{"formula": "Ni0.667Co2.333V2O8", "sg": "#64", "case": "random solid solution", "xc": "r²SCAN+U", "average Ni–O nearest-neighbor distance [angstrom]": 2.07, "average Co–O nearest-neighbor distance [angstrom]": 2.09}
{"formula": "ScNiF6", "sg": "R-3", "case": "at 3 GPa", "xc": "PET-OMat-S (machine-learned potential)", "cell volume per atom [Å³ per atom]": 12.4}
{"formula": "AuFe2Ni", "sg": "#99", "xc": "DFT-r2SCAN", "cell volume per atom [Å³ per atom]": 13.1}
{"formula": "perovskite BaS3Zr", "sg": "#62", "xc": "r²SCAN+rVV10", "cell volume per atom [Å³ per atom]": 24.9}
{"formula": "Nb5B6", "sg": "Cmmm", "xc": "DFT-r2SCAN", "mean phonon frequency ⟨ω⟩ for Nb atoms [cm-1]": 232, "mean phonon frequency ⟨ω⟩ for B atoms [cm-1]": 574}
{"formula": "Ba2Bi2Sr", "sg": "#36", "xc": "r²SCAN+rVV10 and r²SCAN", "C44 [GPa]": 10.9, "C55 [GPa]": 17.7, "C66 [GPa]": 19.2}
{"formula": "AlMgZr2", "sg": "#123", "xc": "EAM (force field)", "c11 [GPa]": 161.1, "c12 [GPa]": 57.88, "c13 [GPa]": 77.22, "c33 [GPa]": 113.0, "c44 [GPa]": 33.88}
{"formula": "Pna21 LiB3O5 (210)/Pna21 ZnGeN2 (010) interface", "xc": "r²SCAN+rVV10", "work of separation [J/m^2]": 1.05, "shortest interfacial contact distance [angstrom]": 1.42, "interface dipole potential step ΔV [eV]": 0.29}